Simulation summary

Formula  Space group  Method  Remark  Result
BaCu2InSn  I-4m2  r²SCAN+SOC  -  unit cell volume 235.8 Å³; number of atoms in the cell 10
NbMoSe4  Pmma  BEEF-vdW  -  volume of the unit cell 271.9 Å³; number of atoms in the cell 12
Al3Fe5MnW2Ti  I-4m2  DFT (r2SCAN)  -  cell volume (Z = 2) 291.6 Å³
NiMgH2  P4/mmm  DFT (r2SCAN)  -  cell volume (4 atoms) 33.68 Å³
GaInSb2  Ima2  PET-MAD-S 1.6 (machine-learned potential)  -  unit-cell volume 1023 Å³; number of formula units Z 8
cobalt phosphorus trisulfide  C2/m  revPBE+D3  -  volume of the conventional unit cell (Z = 4) 322.8 Å³; volume per atom 16.14 Å³
C14H18HgI2N2  P-1  r²SCAN+rVV10  -  conventional cell volume 863.6 Å³; number of formula units Z 2
CoIr  R-3m  PET-OMat-S (machine-learned potential)  not the ground state  unit cell volume (hexagonal axes, 6 atoms) 77.45 Å³
PdB  Cmcm  DFT (LDA)  -  unit cell volume 79.72 Å³; number of atoms in the cell 8; volume per atom 9.965 Å³
Au3Sc4Ge  R-3m  PET-MAD-S 1.6 (machine-learned potential)  -  cell volume (hexagonal axes, Z = 3) 463.7 Å³
bismuth oxide  P21/c  DFT (r2SCAN)  -  unit-cell volume 371.0 Å³; number of atoms in the cell 20; volume per atom 18.55 Å³
strontium hexafluorogermanate  Immm  DFT-PBEsol  -  conventional cell volume 297.0 Å³; number of formula units Z 2
Al2Co3Zr  P4/mmm  DFT (r2SCAN)  -  cell volume V (Z = 1) 76.50 Å³; volume per atom 12.75 Å³
CaLuMn2O6  Pmc21  PBE+U  -  volume of the conventional unit cell 220.2 Å³; number of atoms in the cell 20
SnSc2Sb  R-3m  DFT (r2SCAN)  -  cell volume (hexagonal axes) 305.5 Å³; number of formula units Z 3; volume per atom 25.46 Å³
Sc2NbB6  P6/mmm  DFT (r2SCAN)  -  conventional cell volume 86.58 Å³; number of atoms in the cell 9; volume per atom 9.620 Å³